Simulation summary

PrGeBi in Cmcm was studied in r²SCAN+rVV10, quasi-harmonic to first order, at constant pressure, with the electrons' part, if any, where its heat capacity at constant pressure at 300 K by r2SCAN equals 75.0 J/(mol K).

Within r²SCAN, quasi-harmonic to first order, at constant pressure, with the electrons' part, if any, MoZn₇ in No. 225 is found to have a heat capacity at constant pressure at 300 K by r2SCAN of 198.4 J/(mol K).